First-principles data

* Bi1 N1 Ni1 Sr2 (space group P4/mmm): hybrid DFT (HSE06) calculated Eg^SOC 0.00 eV
* Cu2 F8 Hg1 Na1 (space group I422): DFT (r2SCAN) magnitude of CQ(Cu) 99.7 MHz, highest zero-field quadrupole resonance frequency of the Cu nuclei 49.9 MHz, principal EFG component Vzz at the F site 14.5 ×10²¹ V/m², asymmetry parameter of the electric field gradient at F 0.41
* Mn1 Ni2 Pt3 (space group Cmmm): DFT (r2SCAN) electronic density of states N(EF) with SO coupling 0.73 per eV per atom, E_coh with spin-orbit coupling 4.95 eV per atom
* Mn1 Po4 Sn1 Tl2 (space group I4̄2m): r2SCAN+rVV10 magnetic moment 0.00 μ_B/atom